{"formula": "Mo4Fe2C", "sg": "Fd-3m", "xc": "DFT (r2SCAN)", "electrons per atom (filled shells, Mo 4d)": 5.2, "band centre from the Fermi level (filled shells, Mo 4d) [eV]": -3.03, "electrons per atom (filled shells, Fe 3d)": 6.6, "band centre from the Fermi level (filled shells, Fe 3d) [eV]": -2.99, "electrons per atom (filled shells, C 2p)": 3.2, "band centre from the Fermi level (filled shells, C 2p) [eV]": -5.07}